Computed values

Q: What does DFT-r2SCAN give for CaCuGa (space group Imm2, No. 44)?
A: The orbital-resolved DOS at EF for Ca 3d (eV⁻¹ per Ca atom) is 0.40, the orbital-resolved DOS at EF for Cu 3d (eV⁻¹ per Cu atom) is 0.11, the orbital-resolved DOS at EF for Ga 4s (eV⁻¹ per Ga atom) is 0.043 and the orbital-resolved DOS at EF for Ga 4p (eV⁻¹ per Ga atom) is 0.76.

Task: estimate the r2SCAN+rVV10 result for SrSc2Se4 (space group Pnma, No. 62).
Answer: shear modulus of elasticity 37 GPa and E 93 GPa

Q: What does r2SCAN+rVV10 give for Ce2SbBr2 (space group P-3m1, No. 164)?
A: The shortest Ce–Br bond length is 3.08 Å and the shortest Ce–Sb bond length is 3.15 Å.

Q: What does HSE06 + SOC give for ordered Hg0.5Cd0.5S (space group P-4m2, No. 115)?
A: The intrinsic Seebeck coefficient at 900 K is -438 μV K⁻¹.